Simulation summary

With r²SCAN, we obtain for ZrF4 (zirconium tetrafluoride) (space group P21/c) a vibrational Helmholtz free energy at 50 K of 57 meV per atom, a vibrational Helmholtz free energy at 100 K of 55 meV per atom, a vibrational Helmholtz free energy at 200 K of 46 meV per atom, a vibrational Helmholtz free energy at 298 K of 29 meV per atom, a vibrational Helmholtz free energy at 600 K of -63 meV per atom and a vibrational Helmholtz free energy at 1000 K of -241 meV per atom. Calculations on Ba1 Ge2 P2 (space group P42mc) with r²SCAN yield a vibrational Helmholtz free energy at 50 K of 34 meV per atom, a vibrational Helmholtz free energy at 100 K of 30 meV per atom, a vibrational Helmholtz free energy at 200 K of 11 meV per atom, a vibrational Helmholtz free energy at 298 K of -18 meV per atom, a vibrational Helmholtz free energy at 600 K of -151 meV per atom and a vibrational Helmholtz free energy at 1000 K of -385 meV per atom. With r²SCAN, we obtain for alpha-LiAlH4 (space group P21/c) a vibrational Helmholtz free energy at 50 K of 144 meV per atom, a vibrational Helmholtz free energy at 100 K of 143 meV per atom, a vibrational Helmholtz free energy at 200 K of 137 meV per atom, a vibrational Helmholtz free energy at 298 K of 127 meV per atom, a vibrational Helmholtz free energy at 600 K of 69 meV per atom and a vibrational Helmholtz free energy at 1000 K of -50 meV per atom. Calculations on Ga1 Li1 O6 Se2 (space group I-42d) with r²SCAN yield a vibrational Helmholtz free energy at 50 K of 71 meV per atom, a vibrational Helmholtz free energy at 100 K of 70 meV per atom, a vibrational Helmholtz free energy at 200 K of 60 meV per atom, a vibrational Helmholtz free energy at 298 K of 44 meV per atom, a vibrational Helmholtz free energy at 600 K of -41 meV per atom and a vibrational Helmholtz free energy at 1000 K of -208 meV per atom.